Simulation summary

r2SCAN gives BaPtTlSn2 [Imm2, No. 44] (remark: without LO-TO splitting) an ω_max(Γ) of 167 cm-1.
HSE06 predicts that Ba3ScIr2O9 [P-3m1, No. 164] has a calculated minimum direct band gap of 0.59 eV.
r2SCAN+rVV10 gives PtS2 [R-3m] (at 600 K) a cubic anharmonicity of the forces at classical thermal amplitudes as a percentage of the harmonic term of 18, a percent of heat-carrying phonon scattering due to four-phonon processes of 13 and an off-diagonal contribution to lattice thermal conductivity in percent of 0.00.
r2SCAN predicts that NaIr4P12 [Im-3, No. 204] has a σ_abs/V for a small spherical nanoparticle in water at λ = 400–700 nm of 2.0 μm²/μm³ and a σ_abs/V for a small spherical nanoparticle in water at λ = 700–1350 nm of 1.9 μm²/μm³.
r2SCAN gives Fe3Au8 [C2/m, No. 12] (opposite spins on successive (010) layers) a density of electronic states g(E) within roughly 0.4 eV on either side of the Fermi level of 0.550 states/eV per atom, a largest local spin magnetic moment μ_spin of 3.395 Bohr magnetons and an energy relative to the ferromagnetically initialized state of 56.74 meV per Fe atom.
r2SCAN gives Sc6As3TeS2 [C2/m, No. 12] a σ_abs/V for a small spherical nanoparticle in water at λ = 400–700 nm of 13 μm²/μm³ and a σ_abs/V for a small spherical nanoparticle in water at λ = 700–1350 nm of 16 μm²/μm³.
PET-OMAD-S (machine-learned potential) gives La2LuSnN [P4/mmm, No. 123] a volume of 24.0 Å3/atom.
r2SCAN predicts that BaCa2Pd [Cmcm, No. 63] has an incompressibility of 20 GPa.